compound	symmetry	method	remark	result
Zr7C3S6	P-31m	r²SCAN	-	volume of the conventional unit cell 279.8 Å³; number of atoms in the cell 16
LiMnO2	R3m	GGA-PBE	not the ground state	volume of the unit cell (hexagonal axes, 12 atoms) 116.1 Å³
Sr3V2O8	R-3m	GGA-PBE	-	conventional cell volume (hexagonal axes, 39 atoms) 565.5 Å³
Ag$_4$GeTe$_4$	P2$_1$/c	r²SCAN	-	cell volume (36 atoms) 1063 Å³